We ran r²SCAN on hexagonal BaPd5 (P6/mmm, #191) and found that its constant-volume heat capacity (Cv, 50 K) is 68.4 J/(mol K), its constant-volume heat capacity (Cv, 100 K) is 115.8 J/(mol K), its constant-volume heat capacity (Cv, 200 K) is 139.8 J/(mol K), its constant-volume heat capacity (Cv, 298 K) is 145.2 J/(mol K), its constant-volume heat capacity (Cv, 600 K) is 148.2 J/(mol K) and its constant-volume heat capacity (Cv, 1000 K) is 149.4 J/(mol K).
We ran r2SCAN+U on orthorhombic CoPt3O6 (Cmmm, #65) and found that its constant-volume heat capacity (Cv, 50 K) is 27 J/(mol K), its constant-volume heat capacity (Cv, 100 K) is 72 J/(mol K), its constant-volume heat capacity (Cv, 200 K) is 138 J/(mol K), its constant-volume heat capacity (Cv, 298 K) is 180 J/(mol K), its constant-volume heat capacity (Cv, 600 K) is 227 J/(mol K) and its constant-volume heat capacity (Cv, 1000 K) is 241 J/(mol K).
When cubic CsRb2Bi (Fm-3m, #225) is calculated with r2SCAN+rVV10, the constant-volume heat capacity (Cv, 50 K) is 80.0 J/(mol K), the constant-volume heat capacity (Cv, 100 K) is 94.0 J/(mol K), the constant-volume heat capacity (Cv, 200 K) is 98.4 J/(mol K), the constant-volume heat capacity (Cv, 298 K) is 99.2 J/(mol K), the constant-volume heat capacity (Cv, 600 K) is 99.6 J/(mol K) and the constant-volume heat capacity (Cv, 1000 K) is 99.6 J/(mol K).
We ran r²SCAN on orthorhombic BaGa2B2O7 (Cmcm, #63) and found that its constant-volume heat capacity (Cv, 50 K) is 38 J/(mol K), its constant-volume heat capacity (Cv, 100 K) is 89 J/(mol K), its constant-volume heat capacity (Cv, 200 K) is 155 J/(mol K), its constant-volume heat capacity (Cv, 298 K) is 197 J/(mol K), its constant-volume heat capacity (Cv, 600 K) is 257 J/(mol K) and its constant-volume heat capacity (Cv, 1000 K) is 281 J/(mol K).
We ran r²SCAN on orthorhombic CaFeOSe (Pnma, #62) and found that its constant-volume heat capacity (Cv, 50 K) is 23.6 J/(mol K), its constant-volume heat capacity (Cv, 100 K) is 52.8 J/(mol K), its constant-volume heat capacity (Cv, 200 K) is 78.0 J/(mol K), its constant-volume heat capacity (Cv, 298 K) is 88.0 J/(mol K), its constant-volume heat capacity (Cv, 600 K) is 96.4 J/(mol K) and its constant-volume heat capacity (Cv, 1000 K) is 98.4 J/(mol K).
When Ca(HSeO3)2·H2O (P-1) is calculated with r²SCAN, the constant-volume heat capacity (Cv, 50 K) is 45 J/(mol K), the constant-volume heat capacity (Cv, 100 K) is 102 J/(mol K), the constant-volume heat capacity (Cv, 200 K) is 171 J/(mol K), the constant-volume heat capacity (Cv, 298 K) is 213 J/(mol K), the constant-volume heat capacity (Cv, 600 K) is 274 J/(mol K) and the constant-volume heat capacity (Cv, 1000 K) is 305 J/(mol K).
When trigonal CaLaAgF6 (P3, #143) is calculated with r²SCAN, the constant-volume heat capacity (Cv, 50 K) is 43.2 J/(mol K), the constant-volume heat capacity (Cv, 100 K) is 109.8 J/(mol K), the constant-volume heat capacity (Cv, 200 K) is 179.1 J/(mol K), the constant-volume heat capacity (Cv, 298 K) is 201.6 J/(mol K), the constant-volume heat capacity (Cv, 600 K) is 218.7 J/(mol K) and the constant-volume heat capacity (Cv, 1000 K) is 222.3 J/(mol K).